PBEsol predicts that W3MoO8 [Pm-3m, No. 221] (remark: doubtful: the cell and its end members may not have kept one structure) has a mixing enthalpy with respect to Fm-3m MoO2 and Fm-3m WO2 of -83.82 meV per atom.